Calculated properties

r2SCAN predicts that ScHf2Ni2 (P4/mbm) has a real part of the dielectric function at 633 nm of -6.7 and an imaginary part of the dielectric function at 633 nm of 18.
r2SCAN predicts that ScRhPdBi (F-43m) has a real part of the dielectric function at 633 nm of 3.7 and an imaginary part of the dielectric function at 633 nm of 13.
r2SCAN predicts that HfTi2Pd (P4mm) has a real part of the dielectric function at 633 nm of -7.9 and an imaginary part of the dielectric function at 633 nm of 19.
r2SCAN predicts that TaRu3P2 (Pmc21) has a real part of the dielectric function at 633 nm of 13 and an imaginary part of the dielectric function at 633 nm of 30.
r2SCAN predicts that Sc3ZrZn2 (P4/mmm) has a real part of the dielectric function at 633 nm of 0.91 and an imaginary part of the dielectric function at 633 nm of 17.
r2SCAN predicts that Hf2OsH2 (I4/mmm) has a real part of the dielectric function at 633 nm of 13 and an imaginary part of the dielectric function at 633 nm of 14.
r2SCAN predicts that Ti3Rh2Ga3 (P-62m) has a real part of the dielectric function at 633 nm of -4.2 and an imaginary part of the dielectric function at 633 nm of 25.
r2SCAN gives Ba2MgIn7 (P-4m2) a real part of the dielectric function at 633 nm of -2.4 and an imaginary part of the dielectric function at 633 nm of 24.